Simulation summary

tetragonal Ti$_{5}$NbZn$_{4}$ in P4/mmm was studied in r2SCAN meta-GGA, where its K$_{0}$ equals 115 GPa.

cubic BN(100) covered by HfO$_{2}$(010) [Pbca] was studied in r²SCAN+rVV10, where its separation work equals 5.46 J/m², its shortest interatomic distance across the interface equals 1.52 Å and its interfacial dipole shift equals -3.29 eV.

a film of a-Be$_{0.8}$Hf$_{0.2}$O$_{1.2}$ on GaN was studied in r²SCAN with hybrid band edges (remark: a learned potential made the glass), where its valence band discontinuity (barrier for holes from GaN into Be$_{0.8}$Hf$_{0.2}$O$_{1.2}$) equals 1.647 eV.

Within r²SCAN+U+rVV10, monoclinic Rb$_{2}$Cu$_{2}$MnCl$_{6}$ in C2/m is found to have an average volume of rubidium atoms by Bader partitioning of 28.0 Å3, an average volume of copper atoms by Bader partitioning of 14.9 Å3, an average volume of manganese atoms by Bader partitioning of 11.2 Å3 and an average volume of chlorine atoms by Bader partitioning of 29.8 Å3.

orthorhombic TiTaZn in Cmme was studied in r2SCAN meta-GGA, where its unscreened free-electron (Drude) plasma energy equals 4.59 eV, its minimum Drude plasma frequency over polarization directions equals 3.41 eV, its lowest plasmon frequency equals 17.69 eV, its LSPR quality factor −ε′/ε″ (λ = 633 nm) equals 0.05, its opaque-surface solar absorptance α$_{sol}$ equals 37 % and its visible transmittance T$_{vis}$ at a film thickness of 10 nm equals 24 %.

Within r²SCAN+rVV10, GeSF2 in Pnna is found to have a stiffness matrix element C$_{11}$ of 13.4 GPa, a stiffness matrix element C$_{12}$ of 10.1 GPa, a stiffness matrix element C$_{13}$ of 7.6 GPa, a stiffness matrix element C$_{22}$ of 17.5 GPa, a stiffness matrix element C$_{23}$ of 5.7 GPa and a stiffness matrix element C$_{33}$ of 28.6 GPa.

Within r2SCAN meta-GGA, monoclinic Mn$_{2}$Pd$_{6}$Sb in C2/m is found to have a K$_{0}$ of 146 GPa.

C15H18N2O4S in P-1 was studied in r²SCAN+rVV10, where its average volume of carbon atoms by Bader partitioning equals 9.4 Å3, its average volume of hydrogen atoms by Bader partitioning equals 6.0 Å3, its average volume of oxygen atoms by Bader partitioning equals 18.1 Å3, its average volume of nitrogen atoms by Bader partitioning equals 13.0 Å3 and its average volume of sulfur atoms by Bader partitioning equals 5.5 Å3.

TiNbB3 in Cmcm was studied in r2SCAN meta-GGA, where its density of states at the Fermi level equals 0.15 per eV per atom.

Within HSE06 hybrid DFT, V$_{\mathrm{Se}}$ in orthorhombic Mg$_{2}$CdSeS$_{2}$ in Cmc2$_{1}$ is found to have a (0/2+) thermodynamic transition level above the valence band edge of 1.80 eV and a (0/2+) thermodynamic transition level below the conduction band edge of 1.64 eV.

orthorhombic Y$_{9}$Sn$_{4}$S$_{10}$ in Cmmm was studied in r2SCAN meta-GGA, where its atomic volume equals 23.6 A^3/atom.

trigonal Ta$_{4}$TiC$_{2}$N$_{3}$ in P3m1 was studied in HSE06 hybrid DFT, where its E$_{form}$ equals -0.92 eV/atom.

Within HSE06 hybrid DFT, cubic Ni$_{4}$TiGeO$_{8}$ in F$\bar{4}$3m is found to have a highest magnetic moment on any atom of 1.71 Bohr magnetons, a saturation magnetisation μ_0M_s of 0.00 T and a lowest energy among non-FM spin configurations, referenced to FM of -1 meV per magnetic atom.

Within r2SCAN meta-GGA, tetragonal Sc$_{5}$TiCu$_{4}$ in P4/mmm is found to have a magnetic moment of 0.00 μB/atom.

The (010) surface of Y2IrO6 in P21/c (ending in O over O and Y, from the bulk band edges) was studied in HSE06 hybrid DFT, where its surface ionization energy equals 7.16 eV.

The 119Sn Mössbauer spectrum of Rb2MgSnF6 in Fm-3m was studied in r2SCAN meta-GGA, where its isomer shift at Sn nuclei (CaSnO$_{3}$ or SnO$_{2}$ standard) equals 4.56 mm/s and its ΔE$_{Q}$(Sn) equals 0.00 mm/s.

Within DFT (PBEsol), orthorhombic Mg$_{2}$ZrO$_{4}$ in Pbam is found to have a density of 4.237 g/cm3, a mean NN distance of 2.040 Å, a unit-cell edge length a of 5.161 Å, a unit cell dimension b of 9.958 Å, a length of lattice vector c of 3.109 Å and an average Zr-site bond length (6 nearest neighbors) of 2.092 Å.

Within r2SCAN meta-GGA, tetragonal NiAl$_{2}$S$_{4}$ in P4$_{1}$22 is found to have a phonon free energy F$_{ph}$(50 K) of 49 meV per atom, a phonon free energy F$_{ph}$(100 K) of 48 meV per atom, a phonon free energy F$_{ph}$(200 K) of 38 meV per atom, a phonon free energy F$_{ph}$(298 K) of 19 meV per atom, a phonon free energy F$_{ph}$(600 K) of -80 meV per atom and a phonon free energy F$_{ph}$(1000 K) of -268 meV per atom.

Within TM, tetragonal WNb$_{6}$ in I4/mmm (remark: doubtful) is found to have an average DOS within approximately ±0.2 eV of the Fermi level of 1.312 states/eV per atom.

Within r²SCAN with HSE06 band edges, N$_{\mathrm{O}}$ in monoclinic PbTiO$_{3}$ in C2/c (8f lattice site located at 0.1, 0.44, 0.92) is found to have an emission linewidth at 300 K for electron capture by the 0 charge state of 0.58 eV.

monoclinic Sr$_{2}$InHfO$_{6}$ in P2$_{1}$/c was studied in r2SCAN meta-GGA, where its shear modulus G equals 58.7 GPa, its Young modulus equals 154 GPa, its Poisson ratio (ν) equals 0.31, its density equals 6.74 g/cm3, its incompressibility K equals 137 GPa and its universal anisotropy equals 0.14.

hexagonal La$_{3}$CuAl$_{3}$Sn$_{2}$ in P$\bar{6}$2m was studied in r2SCAN meta-GGA, where its ⟨ε$_{2}$^inter⟩ (800–2500 nm) equals 26.

cubic Sr$_{2}$CoPO$_{6}$ in Fm$\bar{3}$m was studied in DFT (PBEsol), where its atomic volume equals 10.5 A^3/atom.

tetragonal EuH$_{2}$SiO$_{4}$ in I$\bar{4}$2d was studied in r²SCAN shifted to the HSE06 gap, where its direct-transition absorption onset at α = 1 × 10⁴ cm⁻¹ equals 3.68 eV, its computed offset of the absorption onset above the band gap equals 0.66 eV, its direct-transition absorption onset at α = 10 × 10⁴ cm⁻¹ equals 4.14 eV, its absorption coefficient at 589 nm from direct transitions equals 0.00 per μm and its photovoltaic efficiency limit of a 0.5 μm film from direct optical transitions equals 0.9 %.